orthorhombic CdAg2GeS4 (space group Pna21, no. 33) by r2SCAN -> rms displacement along one axis (S, 0 K) 5.5 pm, rms displacement along one axis (S, 300 K) 13.2 pm, rms displacement along one axis (Ge, 0 K) 4.3 pm, rms displacement along one axis (Ge, 300 K) 10.9 pm, rms displacement along one axis (Ag, 0 K) 5.8 pm, rms displacement along one axis (Ag, 300 K) 19.1 pm
cubic Sc2MgTe4 (space group Fd-3m, no. 227) by r2SCAN -> rms displacement along one axis (Mg, 0 K) 6.2 pm, rms displacement along one axis (Mg, 300 K) 12.2 pm, rms displacement along one axis (Sc, 0 K) 5.1 pm, rms displacement along one axis (Sc, 300 K) 11.5 pm, rms displacement along one axis (Te, 0 K) 4.1 pm, rms displacement along one axis (Te, 300 K) 10.9 pm
hexagonal CdTe (space group P6422, no. 181) by r2SCAN -> rms displacement along one axis (Cd, 0 K) 5.0 pm, rms displacement along one axis (Cd, 300 K) 16.2 pm, rms displacement along one axis (Te, 0 K) 4.2 pm, rms displacement along one axis (Te, 300 K) 12.4 pm
orthorhombic CdCu2GeS4 by r2SCAN -> rms displacement along one axis (Cd, 0 K) 4.6 pm, rms displacement along one axis (Cd, 300 K) 12.0 pm